First-principles data

According to r²SCAN, Pt5Pd5V2 (C2/m, monoclinic) has a mean Bader charge (V) of 1.41 e, a mean Bader charge (Pd) of -0.10 e and a mean Bader charge (Pt) of -0.46 e.
According to r2SCAN+U, CoAuO2 (R-3m) has an energy above hull of 0.0 meV/atom, a density of 10.88 g/cm³ and a formation energy with spin-orbit coupling of -0.866 eV/atom.
According to LDA, a neutral vacant Sn site (VSn) (site 2 of 3) in Sn3In2S7 (P2_1/m, monoclinic) (48-atom cell, chemical potentials of the pure elements) (remark: doubtful: it includes the strain energy of another functional's geometry) has a formation energy of 1.70 eV.
At the r²SCAN level, TaTiSi2Sb2 (P4mm, tetragonal) shows a plasma frequency of 3.09 eV, a rms Fermi velocity of 4.78 ×10⁵ m/s, a resistivity times mean free path of 25.6 ×10⁻¹⁶ Ω m², a lowest plasma frequency of 1.95 eV, a highest plasma frequency of 3.52 eV and a resistivity times mean free path along best axis of 20.1 ×10⁻¹⁶ Ω m².
According to WC, Rh2Mn (C2/m, monoclinic) (remark: not the ground state) has a volume of 13.3 Å³/atom.
At the r2SCAN+rVV10 level, Si2TeS3 (P2_1, monoclinic) shows a lattice thermal conductivity along a at 300 K by the Boltzmann equation in r2SCAN of 0.91 W/(m K), a lattice thermal conductivity along b at 300 K by the Boltzmann equation in r2SCAN of 2.27 W/(m K), a lattice thermal conductivity along c at 300 K by the Boltzmann equation in r2SCAN of 3.44 W/(m K), a free path beyond which half of the heat is carried at 300 K by the Boltzmann equation in r2SCAN of 27.8 nm, a mean lattice thermal conductivity with one isotope of each element at 300 K by the Boltzmann equation in r2SCAN of 2.17 W/(m K) and a share of the heat-carrying phonons' scattering that is by four-phonon collisions at 300 K by the Boltzmann equation in r2SCAN of 12.9 %.
At the r2SCAN+rVV10 level, HgSn2Pb2S5 (Cm, monoclinic) (biaxially strained by -0.75% in the (010) plane) shows an energy relative to the unstrained cell of 0.935 meV/atom and a mean in-plane stress, positive in tension of -0.806 GPa.
At the HSE06 level, K3TeO4F (P-43m, cubic) shows a volume of 20.7 Å³/atom.
At the r²SCAN level, Sr2Pd3SnGe4 (P-4m2) shows a plasma frequency of 4.24 eV, a rms Fermi velocity of 6.45 ×10⁵ m/s, a resistivity times mean free path of 18.7 ×10⁻¹⁶ Ω m², a lowest plasma frequency of 2.85 eV, a highest plasma frequency of 4.78 eV and a resistivity times mean free path along best axis of 15.1 ×10⁻¹⁶ Ω m².
At the r2SCAN+rVV10 level, CsLaMnTe3 (Cmcm) shows a theoretical least direct gap of 1.86 eV and a theoretical band gap with spin-orbit coupling of 1.67 eV.
At the r²SCAN level, SrZn(AsO4)(OH) (P212121) (remark: signs depend on the cell's orientation) shows an electrons' part of the Pockels coefficient (r41) of 0.07 pm/V, an electrons' part of the Pockels coefficient (r63) of 0.07 pm/V and an electrons' part of the Pockels coefficient (r52) of 0.07 pm/V.
According to SCAN, Cu2AgTa (Fm-3m, cubic) has a volume of 14.0 Å³/atom.
At the PBEsol+DMFT level, ReCrB2 (Amm2) shows a theoretical band gap of 0.00 eV.
According to r²SCAN, MnMgLaSi2 (I-4m2, tetragonal) has a bulk modulus of 78 GPa.
At the r2SCAN+rVV10 and r2SCAN level, Ag2BaSiSe2S2 (C2, monoclinic) shows a largest longitudinal e of 0.21 C/m², a largest longitudinal d of 4.7 pC/N, a largest shear d of 12.0 pC/N, a size of hydrostatic d of 2.1 pC/N, a largest longitudinal g of 44.8 mV m/N and a largest thickness coupling k2 of 0.5 %.
According to r²SCAN, TaZr2Mg (Cmmm, orthorhombic) has a volume of 21.6 Å³/atom.